First-principles data

| Formula | Symmetry | Theory | Result |
|---|---|---|---|
| AlP | P42/mnm | BLYP | unit cell volume 180.3 Å³; number of formula units Z 4 |
| LiHSeO₃ | P2₁2₁2₁, no. 19 | r2SCAN | unit cell volume 295.7 Å³; number of formula units Z 4; volume per atom 12.32 Å³ |